According to r2SCAN meta-GGA, magnesium nickel silicide (MgNiSi) (Pnma, No. 62) has an energy above hull of 0.0 meV/atom, a cohesive energy of 4.11 eV/atom, a states at Fermi level of 0.36 per eV per atom, an unenhanced Sommerfeld coefficient of 2.58 mJ/(mol K²) and a density of 4.37 g/cm³.